Cu (001) on a Ti-terminated Ti2SnC (0001) (211 MAX type) substrate was studied in r2SCAN+rVV10, where its reversible work per unit area to separate the interface into two free surfaces equals 4.12 J/m², its work of adhesion W_ad (at most 2γ_metal) equals 4.04 J/m², its angle of contact equals 0 degrees and its film–substrate separation equals 2.25 Å. Within DFT (r2SCAN), Ba2CuNiGe6 (Amm2, no. 38) (at 8 gigapascals) is found to have a density of electronic states g(E) within roughly 0.2 eV on either side of the Fermi level of 0.297 states/eV per atom. Within r2SCAN+rVV10, CsTcH2Br8 (P-1, no. 2) is found to have a separation of the two highest valence bands in the VBM spin channel of 0.06 eV. beta-titanium(IV) hydrogen phosphate was studied in r2SCAN+rVV10, where its specific heat at constant volume at 298 K equals 0.787 kJ/(kg K).